Calculated properties

Ti2ON2 (P1) by DFT (r2SCAN) => volume of the conventional unit cell (Z = 8) 419.6 Å³, volume per atom 10.49 Å³
LiSeO3F (C2/m) by HSE06+D3(BJ) => cell volume V (Z = 4) 327.4 Å³
PdAuCuIn intermetallic (P-1) by DFT (r2SCAN) => conventional cell volume 64.07 Å³, number of atoms in the cell 4
chalcopyrite CdSnAs2 (I-42d) by DFT-PBEsol => volume of the unit cell (16 atoms) 448.3 Å³